Task: estimate the DFT-PBE result for perovskite ErScO3 (remark: 4f moments left out).
Answer: net magnetic moment 0.00 μB per formula unit

Task: estimate the r2SCAN+rVV10 result for CsBaAsP6 [P21/m].
Answer: net magnetic moment 0.00 μB per formula unit

Task: estimate the WC result for Fe3Pd3Pt2Ni2 [Pm] (remark: another spin order may be lower).
Answer: net magnetic moment 11.88 μB per formula unit

Task: estimate the r2SCAN+U result for Mn2AlO6 [P-31m].
Answer: net magnetic moment 5.00 μB per formula unit